DFT results

Task: estimate the r²SCAN result for CuGa5S8 (C2, No. 5) (remark: signs depend on the cell's orientation).
Answer: Pockels tensor component r41 -0.56 pm/V and Pockels tensor component r52 -0.47 pm/V

Q: What does r²SCAN give for LaVN3 (P1, No. 1) (remark: signs depend on the cell's orientation)?
A: The Pockels tensor component r61 is 2.08 pm/V, the Pockels tensor component r42 is 1.95 pm/V, the Pockels tensor component r53 is -1.31 pm/V, the Pockels tensor component r31 is -1.30 pm/V, the Pockels tensor component r12 is 1.20 pm/V and the Pockels tensor component r43 is -1.09 pm/V.